Calculated properties

## strontium platinum germanide (Sr$_2$PtGe$_3$) (Fmmm, no. 69)
r2SCAN results
cell volume per atom: 25 Å3/atom

## SrPtIrO6 (P312)
r2SCAN and HSE06 results
ω$_{LO}$,max: 672 cm^-1

## ordered K$_{1.5}$Na$_{0.5}$MgSiO$_4$(2 0 1) surface (P$\bar{4}$, no. 81)
r2SCAN+rVV10 results
remark: may be polar
E$_{surf}$: 1.0 J/m^2

## SnV2Te4 (C2/m)
PET-OMat-S (machine-learned potential) results
remark: without LO-TO splitting
highest Γ-point phonon frequency: 281 cm^-1

## IrPtAl$_2$ intermetallic (Cmme, no. 67)
HSE12+SOC results
D(E) averaged from about 0.2 eV below to about 0.2 eV above E$_F$: 0.320 states/eV per atom

## AuSeO$_3$ (P$\bar{1}$, no. 2)
r2SCAN + spin-orbit coupling results
remark: The undoped crystal's own electrons and holes change the coefficient by 10 μV/K or more up to 10¹⁸ per cm³ at 900 K, and the second set's often at heavier doping and lower temperature too. Those values hang on the gap, and on giving electrons and holes the same relaxation time. r2SCAN usually makes a gap too narrow. HSE06 gives these bands a gap of 2.17 eV
ratio of electrical conductivity to relaxation time along the highest-conductivity axis at 600 K without doping: 9.4e-05 ×10¹⁸ per Ω m s
ratio of electrical conductivity to relaxation time along the highest-conductivity axis at 900 K without doping: 0.0076 ×10¹⁸ per Ω m s
electrical conductivity divided by relaxation time (undoped, second-best conducting axis, 600 K): 5.2e-05 ×10¹⁸ per Ω m s
electrical conductivity divided by relaxation time (undoped, second-best conducting axis, 900 K): 0.0041 ×10¹⁸ per Ω m s
relaxation-time-normalized conductivity at 600 K (undoped, third-highest principal value): 3.8e-05 ×10¹⁸ per Ω m s
relaxation-time-normalized conductivity at 900 K (undoped, third-highest principal value): 0.0030 ×10¹⁸ per Ω m s

## MgZnGa6 (P4/mmm)
r2SCAN results
Zn 3d PDOS at E$_F$ (states/eV/Zn atom): 0.011
Ga 4s PDOS at E$_F$ (states/eV/Ga atom): 0.11
Ga 4p PDOS at E$_F$ (states/eV/Ga atom): 0.24

## Y$_{11}$Zn$_4$Al$_9$ intermetallic (Cmmm, no. 65)
r2SCAN results
heat of formation: -0.4 eV per atom

## Co2FeAl (Fm-3m), +1.5% uniaxial strain along [111], other dimensions held
r2SCAN results
lowest q = 0 optical phonon frequency ν$_{opt}$ (minus sign if imaginary): 239.5 cm^-1

## Fr$_3$Rb$_2$AtO$_6$ (C2/m, no. 12)
r2SCAN results
bandgap (r2SCAN, SOC not included): 1.40 eV

## ordered In$_{0.25}$Al$_{0.75}$P (P$\bar{4}$3m, no. 215), electron carriers
HSE06 + spin-orbit coupling results
(S²σ/τ)_max at T = 300 K: 9.8 ×10¹⁰ W/(m K² s)
(S²σ/τ)_max at T = 600 K: 29 ×10¹⁰ W/(m K² s)
(S²σ/τ)_max at T = 900 K: 60 ×10¹⁰ W/(m K² s)

## barium silver zinc antimonide (Ba$_2$Ag$_3$ZnSb$_4$) (P$\bar{4}$m2, no. 115)
r2SCAN+rVV10 results
heat of formation: -0.6 eV per atom

## SrTiO3/YScO3 on YScO3(001)
a dielectric-dependent hybrid + spin-orbit coupling results
valence band step from YScO$_3$ to SrTiO$_3$: 0.301 eV
computed E$_g$(SrTiO$_3$): 3.429 eV
computed E$_g$(YScO$_3$): 6.718 eV

## SrAlON (Pca2$_1$, no. 29), at 600 K
r2SCAN results
intragranular κ$_{lat}$ along the a axis (grain size 100 nm): 2.0 W/m-K
lattice thermal conductivity κ$_L$ of an individual 100 nm crystallite along the b axis: 1.4 W/m-K
grain-interior phonon thermal conductivity parallel to c at 100 nm grain size: 2.5 W/m-K

## Y$_4$Co$_3$Cu intermetallic (Pmm2, no. 25)
r2SCAN results
electric field gradient V$_{zz}$ at Cu: 2.64 ×10²¹ V/m²
EFG asymmetry parameter η at the Cu site: 0.28
Cu quadrupolar coupling constant C$_Q$ (absolute value): 14.1 MHz
Cu NQR frequency ν$_{NQR}$ (highest line): 7.12 MHz

## MnP-type NiGe
r2SCAN results
magnetic moment: 0.0 μB per atom

## LiTiPdIn intermetallic (F$\bar{4}$3m, no. 216), temperature: 600, bands: hse06, carriers: holes, doping: 19
AMSET without the carriers' screening of phonons (r2SCAN's bands fitted to HSE06's, with spin-orbit coupling) results
hole mobility at 600 K (AMSET): 29 cm²/Vs
hole mobility μ$_h$ at 600 K along the second-highest-mobility axis (AMSET): 29 cm²/Vs
relative contribution of polar optical phonons to hole scattering in the pure crystal at 600 K: 90 %
inverse hole lifetime due to polar phonons in the impurity-free crystal at 600 K: 49.6 per ps
μ$_p$ from AMSET at 600 K and 10¹⁹ holes/cm³: 26 cm²/Vs
σ (p = 10¹⁹ cm⁻³, 600 K, AMSET): 42 S/cm

## barium lanthanum platinum oxide (BaLa$_2$PtO$_5$) (P4/mbm, no. 127), (1 0 1) slab, La-terminated, with 2 O beneath
r2SCAN results
E$_{surf}$: 1.2 J/m^2

## radium aluminum sulfide (RaAl$_4$S$_7$) (Pmn2$_1$, no. 31), at 300 K
r2SCAN results
frequency below which phonons contribute 50% of κ$_L$: 75 cm^-1
frequency below which phonons contribute 90% of κ$_L$: 311 cm^-1

## Sr$_2$CuZn$_4$Ga$_3$ intermetallic (P$\bar{4}$m2, no. 115)
r2SCAN results
Drude plasma energy ħΩ_p: 4.94 eV
root-mean-square Fermi velocity: 6.78 ×10⁵ m/s
bulk resistivity × electron mean free path: 15.2 ×10⁻¹⁶ Ω m²
minimum plasma frequency: 4.16 eV
maximum Drude plasma frequency: 5.28 eV
ρ$_{0λ}$ along the best axis: 13.2 ×10⁻¹⁶ Ω m²

## ScFeRh$_2$ intermetallic (P4/mmm, no. 123)
r2SCAN results
remark: the magnetic order is undecided
magnetic moment: 0.0 μB per atom

## strontium lanthanum iron oxide (Sr$_3$LaFe$_2$O$_8$) (Amm2, no. 38)
r2SCAN+U results
computed band gap: 0.2 eV

## CuPtO2 (Pmna)
r2SCAN+rVV10 results
computed band gap: 0.8 eV

## ZnSn(Sb$_{0.25}$P$_{0.75}$)$_2$ (I$\bar{4}$2d, no. 122), substitutionally disordered alloy
HSE06 results
computed band gap in the presence of spin-orbit coupling: 1.01 eV
computed band gap bowing parameter: 1.79 eV
bowing parameter b (with SOC): 1.95 eV

## La$_{12}$Co$_6$Al intermetallic (Im$\bar{3}$, no. 204)
r2SCAN results
Drude plasma energy ħΩ_p: 1.77 eV
root-mean-square Fermi velocity: 1.99 ×10⁵ m/s
bulk resistivity × electron mean free path: 34.5 ×10⁻¹⁶ Ω m²
degree of transport spin polarisation: 6 %

## titanium niobium aluminum carbide (TiNb$_3$Al$_2$C$_2$) (P3m1, no. 156)
r2SCAN results
imaginary dielectric function ε$_2$ (interband only) at 0.5 eV: 48
imaginary dielectric function ε$_2$ (interband only) at 0.75 eV: 29
imaginary dielectric function ε$_2$ (interband only) at 1 eV: 26
imaginary dielectric function ε$_2$ (interband only) at 1.25 eV: 25
imaginary dielectric function ε$_2$ (interband only) at 1.5 eV: 22
imaginary dielectric function ε$_2$ (interband only) at 2 eV: 15

## KBaBiHgO$_6$ (F$\bar{4}$3m, no. 216)
G0W0 from r2SCAN results
Fermi-level band narrowing in r2SCAN-based single-shot GW: -11 %
G0W0 occupied bandwidth (r2SCAN starting point): 7.45 eV
Z(E$_F$) from r2SCAN-based G0W0: 0.58

## Cs$_3$Mo$_6$O$_2$(PO$_4$)$_2$(P$_2$O$_7$)$_4$ (P$\bar{1}$, no. 2)
r2SCAN+U results
remark: metallic, and in good metals electrons carry most of the heat
B/G: 1.29
v$_l$: 5.14 km/s
transverse acoustic velocity: 3.17 km/s
average sound velocity: 3.50 km/s
Debye temperature: 423 K
minimum phonon thermal conductivity: 1.1 W/m-K

## ordered YP$_{0.25}$As$_{0.25}$Sb$_{0.5}$ (P2/m, no. 10)
r2SCAN results
cell volume per atom: 27 Å3/atom

## calcium tin fluoride (CaSnF$_6$) (P312, no. 149)
r2SCAN results
B$_0$: 33 GPa

## cubic LaTiO$_3$, double counting: following, bands: pbesol, kelvin: 600
PBEsol+DMFT at 600 K, paramagnetic results
charge gap of the paramagnetic DMFT solution: 0.0 eV
m*/m$_{DFT}$ from DMFT: 1.41
linear specific-heat coefficient γ (DMFT, per f.u.): 7.1 mJ/(mol K²)
long-time local moment from DMFT: 0.22 μ_B
instantaneous local moment from dynamical mean-field theory: 1.312 μ_B
expt.: LaTiO3 (orthorhombic perovskite, Pnma): band gap = 0.2 eV (Mott gap)

## ordered AuIn$_{0.5}$Al$_{0.5}$SSe (C2, no. 5)
r2SCAN results
lowest q = 0 optical phonon frequency ν$_{opt}$ (minus sign if imaginary): 23.85 cm^-1